DFT results

Compound, Space group, Method, Result
Ta2RuCo3Ni2, Cmmm, r2SCAN, volume of the conventional unit cell 199.3 Å³; number of atoms in the cell 16
Li2CeCuCl8, P-1, r2SCAN+rVV10, volume of the conventional unit cell 273.6 Å³; number of atoms in the cell 12; volume per atom 22.80 Å³
CuInGa4Te8 (copper indium gallium telluride), "P-42m, tetragonal", r2SCAN+rVV10, volume of the conventional unit cell (Z = 1) 427.5 Å³
Nb6Mo5Ni intermetallic, "Immm, orthorhombic", SevenNet-0 (machine-learned potential), volume of the conventional unit cell 399.9 Å³; number of atoms in the cell 24
ZrSbAs, P2/m, r2SCAN, volume of the conventional unit cell (72 atoms) 1793 Å³
YCu2 intermetallic, "Imma, orthorhombic", HSEsol, volume of the conventional unit cell 209.6 Å³; number of formula units Z 4
Ag2Hg2P2Se3S5, "P1, triclinic", PBEsol, volume of the conventional unit cell 312.6 Å³; number of formula units Z 1
rutile NbO2, "P42/mnm, tetragonal", r2SCAN, volume of the conventional unit cell 70.62 Å³; number of atoms in the cell 6
AlN, Pa-3, MACE-MPA-0 (machine-learned potential), volume of the conventional unit cell 161.7 Å³; number of atoms in the cell 16
Mn4CuC2As, "P-6m2, hexagonal", r2SCAN, volume of the conventional unit cell 89.92 Å³; number of formula units Z 1
L12 Au3Cu, -, HSE06, volume of the conventional unit cell 65.18 Å³; number of formula units Z 1
Co2PtAl4 intermetallic, "C2/m, monoclinic", r2SCAN+rVV10, volume of the conventional unit cell 186.8 Å³; number of atoms in the cell 14; volume per atom 13.34 Å³
Cu2InBS4, I-4, HSE06, volume of the conventional unit cell 283.2 Å³; number of formula units Z 2
SnBrCl, "R-3, rhombohedral", r2SCAN+rVV10, "volume of the conventional unit cell (hexagonal axes, Z = 18) 2108 Å³"
NaTl4Br3I2, "C2/m, monoclinic", PBEsol, volume of the conventional unit cell (Z = 2) 721.4 Å³; volume per atom 36.07 Å³
Rb8(O2)Br6, "I4/mmm, tetragonal", r2SCAN+rVV10, volume of the conventional unit cell 1253 Å³; number of atoms in the cell 32
ZnSiSb2, I-42d, r2SCAN+rVV10, volume of the conventional unit cell 433.8 Å³; number of formula units Z 4
Pt6InSb (platinum indium antimonide), "P4/mmm, tetragonal", PET-OMat-S (machine-learned potential), volume of the conventional unit cell 134.1 Å³; number of formula units Z 1
In3Se2S, "P3m1, trigonal", r2SCAN+D3(BJ), volume of the conventional unit cell (Z = 2) 341.5 Å³
Li4V2F9 (lithium vanadium fluoride), "P-3c1, trigonal", r2SCAN+U, volume of the conventional unit cell (Z = 2) 300.9 Å³
NaBaLuF6 (sodium barium lutetium fluoride), "P312, trigonal", r2SCAN, volume of the conventional unit cell (9 atoms) 161.5 Å³; volume per atom 17.94 Å³
HfVPt2 intermetallic, "Imma, orthorhombic", WC, volume of the conventional unit cell 259.1 Å³; number of atoms in the cell 16
Pd7Cu3 intermetallic, "C2, monoclinic", PBE, volume of the conventional unit cell 290.4 Å³; number of atoms in the cell 20
CaInP (calcium indium phosphide), "P3m1, trigonal", PET-OMAD-S (machine-learned potential), volume of the conventional unit cell 75.33 Å³; number of atoms in the cell 3
RbAg2BrCl2, "P21/m, monoclinic", r2SCAN+rVV10, volume of the conventional unit cell (12 atoms) 330.2 Å³
Rh5Ir6Cu intermetallic, "Immm, orthorhombic", r2SCAN, volume of the conventional unit cell (Z = 2) 331.7 Å³; volume per atom 13.82 Å³
GaSbBN3, "P3m1, trigonal", PBE, volume of the conventional unit cell 66.79 Å³; number of atoms in the cell 6
rhombohedral KNbO3, "R3m, rhombohedral", MN15, volume of the conventional unit cell (hexagonal axes) 190.9 Å³; number of formula units Z 3
ZrTiSi2O8, "Pm, monoclinic", PBEsol, volume of the conventional unit cell 226.1 Å³; number of atoms in the cell 12
HgSbP, C2, r2SCAN+rVV10, volume of the conventional unit cell 314.0 Å³; number of atoms in the cell 12; volume per atom 26.17 Å³
K2CoPdF6 (potassium cobalt palladium fluoride), "P4/mmm, tetragonal", r2SCAN+U, volume of the conventional unit cell (10 atoms) 145.3 Å³; volume per atom 14.53 Å³
MgTiH3 (magnesium titanium hydride), "Cmcm, orthorhombic", PBEsol, volume of the conventional unit cell (Z = 4) 176.8 Å³